SrCrSiO4 (C2/c) by r2SCAN+U -> unit-cell volume (28 atoms) 376.0 Å³
K3 O6 V2 (Cmmm) by HSE06 hybrid DFT -> unit cell volume 624.8 Å³, number of atoms in the cell 44
Au7 Ge1 (Fm-3m) by r2SCAN meta-GGA -> cell volume (32 atoms) 565.0 Å³
Ag1 Co2 Mo1 (P4/mmm) by DFT-LDA -> conventional cell volume 49.74 Å³, number of atoms in the cell 4
Ag8 Ga4 La1 (I4/mmm) by r2SCAN meta-GGA -> unit cell volume (Z = 2) 471.6 Å³
Fe1 Mn2 Se4 (C2/m) by r2SCAN meta-GGA -> cell volume V (14 atoms) 278.6 Å³
B2 Hf2 In1 (P-6m2) by r2SCAN meta-GGA -> unit cell volume (5 atoms) 73.70 Å³
titanium(IV) carbide (TiC) (P63mc) by PET-OMAD-S (machine-learned potential) -> conventional cell volume (8 atoms) 93.26 Å³, volume per atom 11.66 Å³